Computed values

Na2BaSe2O6 (P-1)
functional: hybrid DFT (HSE06)
calculated minimum direct energy gap: 5.77 eV
calculated band gap with SOC: 5.69 eV

zinc bromide (I41/acd)
functional: hybrid DFT (HSE06)
remark: it relaxed far from the starting structure
calculated minimum direct energy gap: 4.86 eV

cesium chlorate (R3m)
functional: DFT (r2SCAN)
calculated minimum direct energy gap: 5.79 eV

ordered Mg0.5Zn0.5Se (P3m1)
functional: hybrid DFT (HSE06)
calculated minimum direct energy gap: 2.78 eV
calculated band gap with SOC: 2.64 eV
calculated direct band gap with SOC: 2.64 eV

BiYbSr2Na3As2 (Amm2)
functional: hybrid DFT (HSE06)
calculated minimum direct energy gap: 0.88 eV
calculated band gap with SOC: 0.62 eV
calculated direct band gap with SOC: 0.62 eV

Rb3TaTe4 (I-43m)
functional: r²SCAN+rVV10
calculated minimum direct energy gap: 1.59 eV
calculated band gap with SOC: 1.44 eV

SrCoP2O8 (C2/m)
functional: hybrid DFT (HSE06)
calculated minimum direct energy gap: 2.26 eV

VCuCs2Te4 (Fddd)
functional: hybrid DFT (HSE06)
calculated minimum direct energy gap: 1.64 eV
calculated band gap with SOC: 1.34 eV

Fe3AmB4O12 (C2)
functional: hybrid DFT (HSE06)
calculated minimum direct energy gap: 3.27 eV

NbCsS4 (C2/c)
functional: hybrid DFT (HSE06)
calculated minimum direct energy gap: 1.71 eV
calculated band gap with SOC: 1.68 eV

URbF5 (P21/c)
functional: hybrid DFT (HSE06)
calculated minimum direct energy gap: 3.46 eV

ordered K0.5Na0.5MnCl3 (C2/c)
functional: hybrid DFT (HSE06)
calculated minimum direct energy gap: 5.56 eV